DFT results

crystal; symmetry; method; states at the Fermi level [per eV per atom]
lanthanum bismuth nitride (La3BiN); #194; r²SCAN+rVV10; 0.64
Ba-Zn-Ga compound Ba3ZnGa2; #65; r2SCAN; 0.76
Sr-Ni-Pd-Zn compound SrNiPdZn; #160; r2SCAN; 0.38
lithium indium uranium selenide (Li3InU3Se8); #166; r2SCAN; 0.24
Ba-Ca-Ga compound BaCaGa; #129; r2SCAN; 1.05
Fe-Pd-Ag-Au compound FePdAgAu; #99; r2SCAN; 0.54
Y-Ni-Al compound Y2Ni3Al; #194; r2SCAN; 0.72
Y-Sc-Al compound Y4ScAl2; #166; r2SCAN; 1.01